Simulation summary

Task: estimate the r²SCAN+D3(BJ) result for Ta substituting for Mo in 3R-MoS2 (R3m) (1 in 12).
Answer: calculated widest gap near the Fermi level 0.772 eV and calculated gap between filled and empty levels 0.000 eV

Q: What does GGA-PBEsol give for K2NiF6 (Fm-3m)?
A: The Poisson's ratio (Hill average) is 0.280, the longitudinal speed of sound in a polycrystal is 3.535 km/s, the transverse speed of sound in a polycrystal is 1.954 km/s and the elastic Debye temperature is 265.5 K.